Simulation summary

| crystal | space group | method | result |
|---|---|---|---|
| Co3Cu | R-3m | r²SCAN | ε_2 at 0.5 eV excluding the intraband (Drude) term 45; ε_2 at 0.75 eV excluding the intraband (Drude) term 40; ε_2 at 1 eV excluding the intraband (Drude) term 32; ε_2 at 1.25 eV excluding the intraband (Drude) term 25; ε_2 at 1.5 eV excluding the intraband (Drude) term 22; ε_2 at 2 eV excluding the intraband (Drude) term 19 |
| Y₂RuAl₃ | #194 | r²SCAN | ε_2 at 0.5 eV excluding the intraband (Drude) term 38; ε_2 at 0.75 eV excluding the intraband (Drude) term 37; ε_2 at 1 eV excluding the intraband (Drude) term 45; ε_2 at 1.25 eV excluding the intraband (Drude) term 31; ε_2 at 1.5 eV excluding the intraband (Drude) term 24; ε_2 at 2 eV excluding the intraband (Drude) term 21 |
| Mg₂NiIrGe₂ | #72 | r²SCAN | ε_2 at 0.5 eV excluding the intraband (Drude) term 83; ε_2 at 0.75 eV excluding the intraband (Drude) term 37; ε_2 at 1 eV excluding the intraband (Drude) term 21; ε_2 at 1.25 eV excluding the intraband (Drude) term 14; ε_2 at 1.5 eV excluding the intraband (Drude) term 14; ε_2 at 2 eV excluding the intraband (Drude) term 13 |
| Nb₃V₈W | #156 | r²SCAN | ε_2 at 3 eV excluding the intraband (Drude) term 20; ε_2 at 5 eV excluding the intraband (Drude) term 14 |
| Y₄AgAl₃ | #123 | r²SCAN | ε_2 at 3 eV excluding the intraband (Drude) term 14; ε_2 at 5 eV excluding the intraband (Drude) term 4.2 |
| PdAg₂Au | #123 | r²SCAN | ε_2 at 0.5 eV excluding the intraband (Drude) term 16; ε_2 at 0.75 eV excluding the intraband (Drude) term 16; ε_2 at 1 eV excluding the intraband (Drude) term 15; ε_2 at 1.25 eV excluding the intraband (Drude) term 11; ε_2 at 1.5 eV excluding the intraband (Drude) term 17; ε_2 at 2 eV excluding the intraband (Drude) term 12 |
| AgCu2SnTe4 | I-42m | r2SCAN+rVV10 | ε_2 at 3 eV excluding the intraband (Drude) term 7.8; ε_2 at 5 eV excluding the intraband (Drude) term 8.7 |
| Sc₄RhPt₂Zn | #166 | r²SCAN | ε_2 at 0.5 eV excluding the intraband (Drude) term 92; ε_2 at 0.75 eV excluding the intraband (Drude) term 54; ε_2 at 1 eV excluding the intraband (Drude) term 30; ε_2 at 1.25 eV excluding the intraband (Drude) term 17; ε_2 at 1.5 eV excluding the intraband (Drude) term 10; ε_2 at 2 eV excluding the intraband (Drude) term 7.3 |
| Sr₂ScPt₃As₄ | #115 | r²SCAN | ε_2 at 3 eV excluding the intraband (Drude) term 12; ε_2 at 5 eV excluding the intraband (Drude) term 7.3 |
| Ti₈Rh₃Pd | #123 | r²SCAN | ε_2 at 0.5 eV excluding the intraband (Drude) term 67; ε_2 at 0.75 eV excluding the intraband (Drude) term 58; ε_2 at 1 eV excluding the intraband (Drude) term 38; ε_2 at 1.25 eV excluding the intraband (Drude) term 35; ε_2 at 1.5 eV excluding the intraband (Drude) term 30; ε_2 at 2 eV excluding the intraband (Drude) term 35 |
| La₃Co₂In₃ | #12 | r²SCAN | ε_2 at 3 eV excluding the intraband (Drude) term 14; ε_2 at 5 eV excluding the intraband (Drude) term 7.2 |
| Ta₃Ir | #223 | r²SCAN | ε_2 at 0.5 eV excluding the intraband (Drude) term 95; ε_2 at 0.75 eV excluding the intraband (Drude) term 61; ε_2 at 1 eV excluding the intraband (Drude) term 54; ε_2 at 1.25 eV excluding the intraband (Drude) term 38; ε_2 at 1.5 eV excluding the intraband (Drude) term 36; ε_2 at 2 eV excluding the intraband (Drude) term 36 |
| Ba₂Au₄Sn₃Sb | #115 | r²SCAN | ε_2 at 3 eV excluding the intraband (Drude) term 11; ε_2 at 5 eV excluding the intraband (Drude) term 6.5 |
| Ti₆RhSb₂ | #189 | r²SCAN | ε_2 at 3 eV excluding the intraband (Drude) term 17; ε_2 at 5 eV excluding the intraband (Drude) term 10 |
| YCu₅In₇ | #44 | r²SCAN | ε_2 at 0.5 eV excluding the intraband (Drude) term 89; ε_2 at 0.75 eV excluding the intraband (Drude) term 38; ε_2 at 1 eV excluding the intraband (Drude) term 30; ε_2 at 1.25 eV excluding the intraband (Drude) term 41; ε_2 at 1.5 eV excluding the intraband (Drude) term 48; ε_2 at 2 eV excluding the intraband (Drude) term 37 |
| TaRhIrCu | #216 | r²SCAN | ε_2 at 3 eV excluding the intraband (Drude) term 23; ε_2 at 5 eV excluding the intraband (Drude) term 11 |
| LiY₄ZnAl₂ | #166 | r²SCAN | ε_2 at 3 eV excluding the intraband (Drude) term 14; ε_2 at 5 eV excluding the intraband (Drude) term 4.2 |
| SrAuGa | #194 | r²SCAN | ε_2 at 3 eV excluding the intraband (Drude) term 2.3; ε_2 at 5 eV excluding the intraband (Drude) term 5.6 |
| Sc₄C₂Bi | #166 | r²SCAN | ε_2 at 0.5 eV excluding the intraband (Drude) term 38; ε_2 at 0.75 eV excluding the intraband (Drude) term 32; ε_2 at 1 eV excluding the intraband (Drude) term 22; ε_2 at 1.25 eV excluding the intraband (Drude) term 17; ε_2 at 1.5 eV excluding the intraband (Drude) term 10; ε_2 at 2 eV excluding the intraband (Drude) term 13 |
| HfAgZn | #129 | r²SCAN | ε_2 at 0.5 eV excluding the intraband (Drude) term 29; ε_2 at 0.75 eV excluding the intraband (Drude) term 31; ε_2 at 1 eV excluding the intraband (Drude) term 39; ε_2 at 1.25 eV excluding the intraband (Drude) term 39; ε_2 at 1.5 eV excluding the intraband (Drude) term 30; ε_2 at 2 eV excluding the intraband (Drude) term 22 |
| Sc2NiGe | P21/m | r²SCAN | ε_2 at 3 eV excluding the intraband (Drude) term 11; ε_2 at 5 eV excluding the intraband (Drude) term 8.6 |
| Sc2RhGa3 | P63/mmc | r²SCAN | ε_2 at 0.5 eV excluding the intraband (Drude) term 49; ε_2 at 0.75 eV excluding the intraband (Drude) term 43; ε_2 at 1 eV excluding the intraband (Drude) term 34; ε_2 at 1.25 eV excluding the intraband (Drude) term 30; ε_2 at 1.5 eV excluding the intraband (Drude) term 32; ε_2 at 2 eV excluding the intraband (Drude) term 23 |
| Ti₄PN₂S | #187 | r²SCAN | ε_2 at 3 eV excluding the intraband (Drude) term 11; ε_2 at 5 eV excluding the intraband (Drude) term 8.0 |
| RhGa₄Al | #140 | r²SCAN | ε_2 at 0.5 eV excluding the intraband (Drude) term 61; ε_2 at 0.75 eV excluding the intraband (Drude) term 45; ε_2 at 1 eV excluding the intraband (Drude) term 28; ε_2 at 1.25 eV excluding the intraband (Drude) term 22; ε_2 at 1.5 eV excluding the intraband (Drude) term 23; ε_2 at 2 eV excluding the intraband (Drude) term 26 |